Q: What does r2SCAN meta-GGA give for Mn3 N1 Te1 (#221)?
A: The unit cell volume is 75.65 Å³, the number of atoms in the cell is 5 and the volume per atom is 15.13 Å³.

Task: estimate the DFT (PBEsol) result for Al1 Fe1 Sn1 (#107).
Answer: unit cell volume (6 atoms) 91.37 Å³ and volume per atom 15.23 Å³

Q: What does r2SCAN meta-GGA give for MgIr3B2 (P6222)?
A: The unit cell volume is 225.4 Å³ and the number of atoms in the cell is 18.

Q: What does DFT (PBEsol) give for Bi1 Lu1 O3 (#148)?
A: The unit cell volume (hexagonal axes) is 441.6 Å³ and the number of formula units Z is 6.

Q: What does r2SCAN+rVV10 give for Cs2ZnSiS4 (C2)?
A: The unit cell volume is 471.5 Å³, the number of formula units Z is 2 and the volume per atom is 29.47 Å³.

Q: What does r2SCAN meta-GGA give for Al2Ti2O7 (C2/m)?
A: The unit cell volume (Z = 2) is 251.3 Å³.

Q: What does r2SCAN meta-GGA give for ScRhBi2 (P4/nmm)?
A: The unit cell volume is 184.5 Å³ and the number of atoms in the cell is 8.

Task: estimate the MACE-MPA-0 (machine-learned potential) result for Li8 O6 Zr1 (#148).
Answer: unit cell volume (hexagonal axes, Z = 3) 415.8 Å³ and volume per atom 9.239 Å³